DFT results

Calculations on LaYNi2 (space group Amm2) with r²SCAN yield an elastic constant (C11) of 93.9 GPa, an elastic constant (C12) of 55.5 GPa, an elastic constant (C13) of 67.2 GPa, an elastic constant (C22) of 87.4 GPa, an elastic constant (C23) of 51.7 GPa and an elastic constant (C33) of 78.9 GPa.
With r²SCAN, we obtain for ScMoMn4 (space group F-43m) an elastic constant (C11) of 170 GPa, an elastic constant (C12) of 47.8 GPa and an elastic constant (C44) of 69.2 GPa.
Calculations on Mn3Pt4Al (space group I4/mmm) with r²SCAN yield an elastic constant (C11) of 271 GPa, an elastic constant (C12) of 138 GPa, an elastic constant (C13) of 145 GPa, an elastic constant (C33) of 272 GPa, an elastic constant (C44) of 104 GPa and an elastic constant (C66) of 116 GPa.
Calculations on Y5GaSe4 (space group I4/m) with r²SCAN yield an elastic constant (C16) of 20.2 GPa.
With r²SCAN, we obtain for Sr2Ag3 (space group Immm) an elastic constant (C44) of 15.1 GPa, an elastic constant (C55) of 13.3 GPa and an elastic constant (C66) of 31.2 GPa.
With r2SCAN+rVV10, we obtain for NiGeSe3 (space group C2/m) an elastic constant (C46) of 3.6 GPa.
Calculations on Nb4GeB2P (space group P-6m2) with r²SCAN yield an elastic constant (C11) of 301 GPa, an elastic constant (C12) of 131 GPa, an elastic constant (C13) of 147 GPa, an elastic constant (C33) of 329 GPa and an elastic constant (C44) of 179 GPa.
Calculations on sodium sulphate-V with r²SCAN yield an elastic constant (C44) of 16.0 GPa, an elastic constant (C55) of 24.2 GPa and an elastic constant (C66) of 21.1 GPa.
Calculations on TiFe2Al5 (space group I4/mmm) with r²SCAN yield an elastic constant (C11) of 189 GPa, an elastic constant (C12) of 106 GPa, an elastic constant (C13) of 81.2 GPa, an elastic constant (C33) of 203 GPa, an elastic constant (C44) of 98.0 GPa and an elastic constant (C66) of 119 GPa.
With r²SCAN, we obtain for Sr5Rh2Zn5 (space group C2/m) an elastic constant (C44) of 19.0 GPa, an elastic constant (C55) of 12.7 GPa, an elastic constant (C66) of 20.0 GPa, an elastic constant (C15) of 2.5 GPa, an elastic constant (C25) of 5.3 GPa and an elastic constant (C35) of 0.7 GPa.
Calculations on TaRuB (space group Pmma) with r²SCAN yield an elastic constant (C11) of 513 GPa, an elastic constant (C12) of 265 GPa, an elastic constant (C13) of 155 GPa, an elastic constant (C22) of 367 GPa, an elastic constant (C23) of 257 GPa and an elastic constant (C33) of 543 GPa.
With r2SCAN+rVV10, we obtain for OsC4O4Cl2 (osmium tetracarbonyl dichloride) (space group C2/c) an elastic constant (C44) of 6.5 GPa, an elastic constant (C55) of 8.0 GPa, an elastic constant (C66) of 5.4 GPa, an elastic constant (C15) of -0.7 GPa, an elastic constant (C25) of 0.5 GPa and an elastic constant (C35) of 2.0 GPa.